FeTaSe₃ (space group P2₁/m) | r²SCAN+rVV10 | worst-axis ρ0λ: 992 ×10⁻¹⁶ Ω m²
AgCu₂SnF₈ (space group C2/m) | r²SCAN+U | worst-axis ρ0λ: 188 ×10⁻¹⁶ Ω m² | spin polarization P of the electric current: -100 %
ScZn₂Ga₃ (space group Cmmm) | r²SCAN | worst-axis ρ0λ: 13.3 ×10⁻¹⁶ Ω m²
Sr₂CaN (space group Immm) | r²SCAN+rVV10 | worst-axis ρ0λ: 34.0 ×10⁻¹⁶ Ω m² | spin polarization P of the electric current: -18 %
Sr₂Au₂Sb (space group Immm) | r²SCAN+rVV10 | worst-axis ρ0λ: 29.3 ×10⁻¹⁶ Ω m²
La2NiFeO6 (space group C2/m) | r²SCAN+U | worst-axis ρ0λ: 45.0 ×10⁻¹⁶ Ω m² | spin polarization P of the electric current: 100 %
BaRh₂In₂ (space group P4/nmm) | r²SCAN | worst-axis ρ0λ: 54.1 ×10⁻¹⁶ Ω m²
Hf₃Zr₂In₂ (space group C2/m) | r²SCAN | worst-axis ρ0λ: 26.0 ×10⁻¹⁶ Ω m²
LaVSi₃ (space group P6₃/mmc) | r²SCAN | worst-axis ρ0λ: 148 ×10⁻¹⁶ Ω m²
Ca₂AgSn (space group P4/mmm) | r²SCAN | worst-axis ρ0λ: 34.0 ×10⁻¹⁶ Ω m²
Zr₇Ru₃ (space group P6₃mc) | r²SCAN | worst-axis ρ0λ: 25.9 ×10⁻¹⁶ Ω m²
Bi2CdRhO6 (space group R3) | r²SCAN | worst-axis ρ0λ: 280 ×10⁻¹⁶ Ω m² | spin polarization P of the electric current: -91 %
Ta₄Ir₅In (space group Pmmm) | r²SCAN | worst-axis ρ0λ: 35.6 ×10⁻¹⁶ Ω m²
SrAg₂GaSn (space group Imm2) | r²SCAN | worst-axis ρ0λ: 17.4 ×10⁻¹⁶ Ω m²
Mg₅HfPd₆ (space group Immm) | r²SCAN | worst-axis ρ0λ: 15.0 ×10⁻¹⁶ Ω m²
Ba₂In₄Ga₃Sn (space group P4̄m2) | r²SCAN | worst-axis ρ0λ: 89.2 ×10⁻¹⁶ Ω m²
Sc₃Ir₄In (space group R3̄m) | r²SCAN | worst-axis ρ0λ: 355 ×10⁻¹⁶ Ω m²
CaIr2Al9 (space group I41/amd) | r²SCAN | worst-axis ρ0λ: 37.7 ×10⁻¹⁶ Ω m²
Ba₂Ag₃SnBi₄ (space group P4̄m2) | r²SCAN+rVV10 | worst-axis ρ0λ: 302 ×10⁻¹⁶ Ω m²
BaLa₅Sb₆ (space group C2/m) | r²SCAN+rVV10 | worst-axis ρ0λ: 39.8 ×10⁻¹⁶ Ω m²
HfTi2Ag (space group P4/mmm) | r²SCAN | worst-axis ρ0λ: 33.1 ×10⁻¹⁶ Ω m²
Zr3Cu2Al4 (space group C2/m) | r²SCAN | worst-axis ρ0λ: 25.3 ×10⁻¹⁶ Ω m²
BaCu₃Si (space group P4/nmm) | r²SCAN | worst-axis ρ0λ: 23.9 ×10⁻¹⁶ Ω m²
diiron silicide (space group P4/mmm) | r²SCAN | worst-axis ρ0λ: 19.9 ×10⁻¹⁶ Ω m² | spin polarization P of the electric current: 9 %
BaZn₂Al₆ (space group P4/mmm) | r²SCAN | worst-axis ρ0λ: 29.2 ×10⁻¹⁶ Ω m²
ordered Mg₀.₅Zn₁.₅Hf (space group P4/mmm) | r²SCAN | worst-axis ρ0λ: 17.0 ×10⁻¹⁶ Ω m²
BaFe₃Ge₂ (space group P6₃/mmc) | r²SCAN | worst-axis ρ0λ: 90.6 ×10⁻¹⁶ Ω m²
Sc₂Co₂Si (space group Immm) | r²SCAN | worst-axis ρ0λ: 46.7 ×10⁻¹⁶ Ω m² | spin polarization P of the electric current: 38 %
RbNi4As3 (space group P4/mmm) | r²SCAN | worst-axis ρ0λ: 454 ×10⁻¹⁶ Ω m²
Ag2In3Ga9 (space group Immm) | r²SCAN | worst-axis ρ0λ: 16.4 ×10⁻¹⁶ Ω m²
Ba₂Au₃Zn₄Bi (space group P4̄m2) | r²SCAN | worst-axis ρ0λ: 96.5 ×10⁻¹⁶ Ω m²
Pd₅Pt₆In (space group Immm) | r²SCAN | worst-axis ρ0λ: 9.43 ×10⁻¹⁶ Ω m²